First-principles data

HSE06 run on Bi2Al4O9 (Pbam), O 1s core level finished: binding energy from the valence band top = 527.24 eV
r2SCAN run on tetragonal Na3UN3 (I4/mcm) finished: bulk modulus = 78 GPa
r2SCAN run on orthorhombic Th2Se5 (Pbcn) finished: electron density of states mass = 2.4 m_e, effective density of conduction states at 300 K = 9.5e+19 per cm³, distance to the next conduction band = 0.00 eV, hole mass = 0.21 m_e, hole density of states mass = 3.2 m_e, effective density of valence states at 300 K = 1.4e+20 per cm³
r²SCAN + SOC run on PbSn3Te4 (Pm-3m), electrons (remark: The undoped crystal's own electrons and holes change the coefficient by 10 μV/K or more up to 10¹⁹ per cm³ at 300 K, up to 10²⁰ at 600 K and up to 10²⁰ at 900 K, and the second set's often at heavier doping and lower temperature too. Those values, of which some even have their sign reversed, hang on the overlap, and on giving electrons and holes the same relaxation time. r2SCAN can close a real gap. HSE06 gives these bands no gap) finished: highest power factor over relaxation time (300 K) = 17 ×10¹⁰ W/(m K² s), highest power factor over relaxation time (600 K) = 66 ×10¹⁰ W/(m K² s), highest power factor over relaxation time (900 K) = 130 ×10¹⁰ W/(m K² s)
PBEsol + SOC run on monoclinic WMo3 (P2/m) finished: superconducting gap = 0.039 meV, London penetration depth = 29 nm, coherence length = 3300 nm, Sommerfeld coefficient with phonon enhancement = 6.9 mJ/(K² mol of formula units), states of both spins at Fermi level = 0.53 per eV per atom, plasma energy = 8.0 eV
r²SCAN+rVV10 run on rhombohedral InSnSbS (R3m) finished: elastic constant (C11) = 78.7 GPa, elastic constant (C12) = 51.0 GPa, elastic constant (C13) = 15.7 GPa, elastic constant (C33) = 50.3 GPa, elastic constant (C44) = 22.7 GPa, elastic constant (C14) = -10.2 GPa
r²SCAN with HSE06's shift run on amorphous Ta46Ti38Ge16 oxide (remark: a learned potential made the glass) finished: computed Tauc gap = 4.291 eV, refractive index at 633 nm = 2.140
HSE06 run on orthorhombic PbTi2O5 (Pmmn) finished: computed smallest direct gap = 3.980 eV
r²SCAN+U run on orthorhombic In2VO5 (Pna21) (remark: without LO-TO splitting) finished: highest zone-center phonon = 795 cm⁻¹
r²SCAN with HSE06 band edges run on monoclinic Y4C7 (P21/c), N replacing C, at (0, 0, 0) on Wyckoff site 2a, growth optimized to form this defect (remark: Its formation energy is below zero at every Fermi level, so either the crystal takes up this defect in bulk, or a competing phase that would limit it isn't listed) finished: formation energy with Fermi level at valence band top (charge +1) = -0.70 eV, formation energy with Fermi level at valence band top (charge 0) = -0.40 eV
r2SCAN run on Gd3Ni7B2 (P63/mmc) finished: resistivity times mean free path along worst axis = 25.3 ×10⁻¹⁶ Ω m², spin polarisation of current = 14 %
r2SCAN run on rhombohedral Ti2PdCu2Zn2 (R-3m) finished: quadrupole coupling size (Pd) = 11.0 MHz, highest NQR line (Pd) = 3.18 MHz, field gradient Vzz (Cu) = 1.14 ×10²¹ V/m², field gradient's asymmetry (Cu) = 0.04, quadrupole coupling size (Cu) = 6.06 MHz, highest NQR line (Cu) = 3.03 MHz
r2SCAN run on Ta6CrPt (I4/mmm) finished: states at Fermi level with spin-orbit coupling = 0.58 per eV per atom, cohesive energy with spin-orbit coupling = 6.87 eV/atom
r²SCAN+rVV10 run on orthorhombic BeB2C2 (Pmmn) finished: volume = 7.8 Å³ per atom
r2SCAN run on orthorhombic Mg6In5Al (Immm) finished: resistivity times mean free path along worst axis = 10.3 ×10⁻¹⁶ Ω m²
r2SCAN run on tetragonal MnGaSi (I4/mmm) finished: resistivity times mean free path along worst axis = 84.6 ×10⁻¹⁶ Ω m²